Mn3Si3O10 [C2/c]
functional: r²SCAN+U shifted to the HSE06 gap
refractive index at 589 nm (at 20° from a): 1.76
refractive index at 589 nm (along b): 1.87
refractive index at 589 nm (at 17° from c): 1.92

LaPd2F11 [I4/mcm]
functional: r²SCAN shifted to the HSE06 gap
refractive index at 589 nm (across c): 1.83
refractive index at 589 nm (along c): 1.75